{"compound": "orthorhombic K2PdS2", "space_group": "No. 36", "method": "PET-MAD-S 1.6 (machine-learned potential)", "volume of the conventional unit cell (Z = 4) [Å³]": 496.0}
{"compound": "tetragonal Ag2MnV2O7", "space_group": "No. 113", "method": "r²SCAN+U", "unit cell volume [Å³]": 364.6, "number of formula units Z": 2}
{"compound": "triclinic Tl4Nb2S11", "space_group": "No. 2", "method": "OFR2", "volume of the conventional unit cell [Å³]": 866.0, "number of formula units Z": 2}
{"compound": "hexagonal Mo2P", "space_group": "No. 194", "method": "r²SCAN", "volume of the unit cell [Å³]": 89.28, "number of formula units Z": 2}
{"compound": "Y8ZrV7O32", "space_group": "I-4", "method": "B3LYP", "cell volume V [Å³]": 1178, "number of atoms in the cell": 96, "volume per atom [Å³]": 12.27}
{"compound": "monoclinic Sc4AsSeS2", "space_group": "No. 10", "method": "r²SCAN", "unit cell volume [Å³]": 152.3, "number of atoms in the cell": 8, "volume per atom [Å³]": 19.04}
{"compound": "monoclinic AgZn2O(BO3)", "space_group": "No. 14", "method": "r²SCAN", "cell volume (Z = 4) [Å³]": 402.9}
{"compound": "MgCdZn2Se4", "space_group": "I-42m", "method": "HSE06", "conventional cell volume [Å³]": 405.3, "number of formula units Z": 2, "volume per atom [Å³]": 25.33}
{"compound": "orthorhombic Zr3Ag3Hg2", "space_group": "No. 25", "method": "PBE", "unit-cell volume (Z = 1) [Å³]": 163.2}
{"compound": "full-Heusler TiFe2Ge", "method": "MACE-MPA-0 (machine-learned potential)", "volume of the conventional unit cell [Å³]": 192.7, "number of formula units Z": 4}
{"compound": "AuAl", "space_group": "R-3m", "method": "MACE-MPA-0 (machine-learned potential)", "unit cell volume (hexagonal axes) [Å³]": 105.3, "number of atoms in the cell": 6}
{"compound": "orthorhombic Ag3Cl2At", "space_group": "No. 44", "method": "r²SCAN+SOC", "unit cell volume [Å³]": 357.8, "number of formula units Z": 2, "volume per atom [Å³]": 29.82}